DFT results

Compound	Symmetry	Method	Incompressibility [GPa]
tetragonal Ca8PdAu5	I-4	r2SCAN meta-GGA	44